Computed values

- InMo₃Se₃ (space group No. 176): r2SCAN ⟨V_Bader⟩(In) 28.3 Å^3, ⟨V_Bader⟩(Mo) 14.5 Å^3, ⟨V_Bader⟩(Se) 29.2 Å^3
- C12H8Cl3NO2S (space group P-1): r²SCAN+rVV10 S quadrupolar coupling constant CQ (absolute value) 5.84 MHz, highest NQR transition frequency for S 2.99 MHz